Simulation summary

r²SCAN+rVV10 shifted to the HSE06 gap gives C2H10O3S (space group P21/c) an optical absorption edge at 1 μm⁻¹ (direct transitions only) of 6.59 eV, a calculated absorption threshold measured from the band-gap energy of 0.17 eV, an optical absorption edge at 10 μm⁻¹ (direct transitions only) of 6.79 eV, an α_direct at λ = 589 nm of 0.00 per μm and an ideal solar cell efficiency for a 0.5 μm thick absorber with direct absorption only of 0.0 %.